Calculated properties

r2SCAN meta-GGA predicts that NaLiCO3 in P-6, hexagonal has a nearest-neighbour bond length d(C–O) of 1.28 Å, a nearest-neighbour bond length d(Li–O) of 1.86 Å and a nearest-neighbour bond length d(Na–O) of 2.33 Å. r2SCAN meta-GGA predicts that Ce6PuMg2 in C2/m, monoclinic has a nearest-neighbour bond length d(Ce–Pu) of 2.45 Å and a smallest magnesium–magnesium separation d_min of 3.23 Å. r2SCAN meta-GGA predicts that Ca4Pt2AgAu in R-3m, rhombohedral has a nearest-neighbour bond length d(Ca–Au) of 3.04 Å, a nearest-neighbour bond length d(Ca–Pt) of 3.04 Å and a nearest-neighbour bond length d(Ca–Ag) of 3.08 Å. r2SCAN meta-GGA gives ErCuAs2 in P4/nmm, tetragonal a nearest-neighbour bond length d(Cu–As) of 2.49 Å, a smallest arsenic–arsenic separation d_min of 2.73 Å and a nearest-neighbour bond length d(Er–As) of 2.91 Å. r2SCAN+rVV10 gives KLiHfTe3 in P2_1/m, monoclinic a nearest-neighbour bond length d(Li–Te) of 2.70 Å, a nearest-neighbour bond length d(Hf–Te) of 2.80 Å and a nearest-neighbour bond length d(K–Te) of 3.49 Å. r2SCAN meta-GGA predicts that Au4Ge in P4/nbm, tetragonal has a nearest-neighbour bond length d(Au–Ge) of 2.67 Å. r2SCAN meta-GGA gives La8RhZn2 in C2/m a nearest-neighbour bond length d(La–Rh) of 2.98 Å and a nearest-neighbour bond length d(La–Zn) of 3.03 Å. r2SCAN+rVV10 predicts that Cs2SrCeSe4 in P2/m, monoclinic has a nearest-neighbour bond length d(Ce–Se) of 2.83 Å, a nearest-neighbour bond length d(Sr–Se) of 3.09 Å and a nearest-neighbour bond length d(Cs–Se) of 3.52 Å.